Calculated properties

According to MACE-MPA-0 (machine-learned potential), OsCu5 in Cmmm has a conventional cell volume (12 atoms) of 149.2 Å³ and a volume per atom of 12.44 Å³.
According to DFT-PBEsol, InGaSe3 in C2/m has a cell volume of 487.5 Å³ and a number of atoms in the cell of 20.
According to PET-MAD-S 1.6 (machine-learned potential), YLuAl4C4 in P4/m has a unit cell volume (10 atoms) of 151.3 Å³.
At the DFT-PBE level, LaPt2Sn2 in P4/nmm shows a unit cell volume (Z = 2) of 232.4 Å³ and a volume per atom of 23.24 Å³.
At the r2SCANh level, Li2Ti4O9 in C2/m shows a volume of the conventional unit cell of 740.4 Å³ and a number of formula units Z of 4.
At the DFT-r2SCAN level, V2MoMn in Pmma shows a conventional cell volume of 104.1 Å³ and a number of formula units Z of 2.
According to MACE-MPA-0 (machine-learned potential), PbHg2ZnTe4 in Amm2 has a unit cell volume of 1222 Å³, a number of atoms in the cell of 32 and a volume per atom of 38.20 Å³.
At the DFT-PBEsol level, LaBiAl2O6 in P4/nbm shows a volume of the unit cell of 214.6 Å³ and a number of atoms in the cell of 20.
At the revPBE level, MgZnO2 in R-3m shows a cell volume V (hexagonal axes, 12 atoms) of 121.3 Å³.
According to rev-vdW-DF2, AlB3P2As2 in P3m1 has a cell volume V of 117.5 Å³ and a number of atoms in the cell of 8.
At the r2SCAN+rVV10 level, BeGa2S4 in I-4 shows a unit cell volume of 264.7 Å³ and a number of formula units Z of 2.
According to DFT-r2SCAN, V2TcO6 in C2/m has a volume of the unit cell (Z = 4) of 368.3 Å³.
According to DFT-r2SCAN, Na4MnCr3Se8 in R-3m has a volume of the unit cell (hexagonal axes, Z = 3) of 1003 Å³.
According to DFT-PBEsol, CoNiAl2 in P4/mmm has a unit cell volume of 46.10 Å³, a number of formula units Z of 1 and a volume per atom of 11.53 Å³.
According to PET-MAD-S 1.6 (machine-learned potential), LiMoO3 in R-3c has a cell volume V (hexagonal axes, 30 atoms) of 304.9 Å³ and a volume per atom of 10.16 Å³.
At the r2SCAN+rVV10 level, Zn5S3F4 in P-4m2 shows a conventional cell volume (Z = 1) of 194.2 Å³.